First-principles data

We ran PBE+D3 on szomolnokite (FeSO$_{4}$·H$_{2}$O) [C2/c, No. 15] (remark: D3 may have made this false) and found that its unit cell volume is 367.2 Å³, its number of atoms in the cell is 36 and its volume per atom is 10.20 Å³.

We ran r2SCAN+SOC on Ru$_{2}$TaGe [Fm-3m, No. 225] and found that its unit cell volume (16 atoms) is 234.3 Å³ and its volume per atom is 14.64 Å³.

We ran GGA-PBEsol on TiAs (titanium monoarsenide) [P2$_{1}$3, No. 198] and found that its unit cell volume (8 atoms) is 124.3 Å³.

When Ge$_{2}$S$_{2}$SeTe [Pm, No. 6] is calculated with rev-vdW-DF2, the unit cell volume (6 atoms) is 137.2 Å³.

We ran r²SCAN on InRu$_{2}$Lu [Fm-3m, No. 225] and found that its unit cell volume is 277.4 Å³ and its number of atoms in the cell is 16.

When alpha-ferric orthophosphate is calculated with MACE-MPA-0 (machine-learned potential) (remark: not the ground state), the unit cell volume is 293.0 Å³, the number of formula units Z is 3 and the volume per atom is 16.28 Å³.

We ran HISS on NbTa$_{2}$Ge$_{6}$ [C222, No. 21] and found that its unit cell volume is 283.3 Å³ and its number of formula units Z is 2.

We ran r2SCAN+rVV10 on K₂TiS₃ [Cmcm, #63] and found that its unit cell volume is 622.6 Å³ and its number of formula units Z is 4.

When Pb$_{2}$S$_{3}$ [R-3, No. 148] is calculated with rev-vdW-DF2, the unit cell volume (hexagonal axes) is 818.8 Å³ and the number of atoms in the cell is 30.

When SrYMg6 [Amm2] is calculated with r²SCAN, the unit cell volume is 435.0 Å³ and the number of formula units Z is 2.

We ran r²SCAN on Cd$_{3}$(PO$_{4}$)$_{2}$ (cadmium(II) phosphate) [P2$_{1}$/c, No. 14] and found that its unit cell volume (26 atoms) is 347.1 Å³.

We ran r2SCAN+D3(BJ) on ZnAlCu$_{2}$Mg$_{8}$ [P422, No. 89] and found that its unit cell volume (12 atoms) is 221.1 Å³.

We ran r²SCAN on Ti2CSi [P63/mmc] and found that its unit cell volume is 103.1 Å³ and its number of atoms in the cell is 8.

We ran r2SCAN+rVV10 on HfY$_{2}$S$_{5}$ [Cmcm, No. 63] and found that its unit cell volume is 850.9 Å³ and its number of atoms in the cell is 32.

When CuSn2SbCl8 [P4mm] is calculated with rev-vdW-DF2, the unit cell volume is 322.8 Å³ and the number of formula units Z is 1.

When ferroelectric orthorhombic hafnium(IV) oxide is calculated with MACE-MPA-0 (machine-learned potential), the unit cell volume (12 atoms) is 134.9 Å³.

When Al$_{2}$In$_{3}$SbSe$_{6}$ [C2/m, No. 12] is calculated with GGA-PBEsol, the unit cell volume is 580.8 Å³, the number of atoms in the cell is 24 and the volume per atom is 24.20 Å³.

We ran r2SCAN+U on Fe$_{2}$AgOF$_{5}$ [Amm2, No. 38] and found that its unit cell volume is 465.8 Å³ and its number of formula units Z is 4.

We ran vdW-DF2 on YbTe (ytterbium(II) telluride) [Fm-3m, No. 225] and found that its unit cell volume is 275.3 Å³, its number of atoms in the cell is 8 and its volume per atom is 34.41 Å³.

When Au$_{4}$CsSb$_{2}$ [R-3m, No. 166] is calculated with r2SCAN+rVV10, the unit cell volume (hexagonal axes) is 552.1 Å³, the number of atoms in the cell is 21 and the volume per atom is 26.29 Å³.

When rock-salt indium(II) selenide [Fm-3m, No. 225] is calculated with r²SCAN, the unit cell volume is 201.4 Å³ and the number of formula units Z is 4.

When SnPdTi [P6$_{3}$/mmc, No. 194] is calculated with HSE12, the unit cell volume is 103.8 Å³ and the number of atoms in the cell is 6.

When CsRbKAs₇ [P1, #1] is calculated with r²SCAN, the unit cell volume is 374.1 Å³ and the number of atoms in the cell is 10.

We ran HSE on BiSbTi$_{4}$O$_{11}$ [Cm, No. 8] and found that its unit cell volume (Z = 2) is 410.6 Å³.

We ran GGA-PBE on NbBiLi$_{2}$O$_{6}$ [R3, No. 146] and found that its unit cell volume (hexagonal axes, Z = 3) is 342.2 Å³.

We ran PET-OMat-S (machine-learned potential) on Ni$_{3}$Co$_{4}$ [I4/mmm, No. 139] and found that its unit cell volume (14 atoms) is 151.2 Å³.

When PdNiK$_{4}$As$_{4}$ [C2/m, No. 12] is calculated with PET-OMat-S (machine-learned potential), the unit cell volume (20 atoms) is 566.0 Å³.

When ordered Si$_{0.5}$Ge$_{0.5}$ [P-3m1, No. 164] is calculated with LAK, the unit cell volume (4 atoms) is 88.53 Å³.

When NbScPTe$_{2}$ [R3m, No. 160] is calculated with PBE+D3(BJ), the unit cell volume (hexagonal axes, 15 atoms) is 333.9 Å³.

We ran r²SCAN on CaSc7Ta2C6Cl6 [C2/m] and found that its unit cell volume (44 atoms) is 715.4 Å³.

When ThK$_{2}$I$_{2}$Br$_{4}$ [C2/m, No. 12] is calculated with rVV10, the unit cell volume (18 atoms) is 756.2 Å³ and the volume per atom is 42.01 Å³.

We ran rVV10 on F (elemental fluorine) [Fmmm, No. 69] (remark: doubtful: two programs disagree under rVV10) and found that its unit cell volume is 114.8 Å³ and its number of atoms in the cell is 8.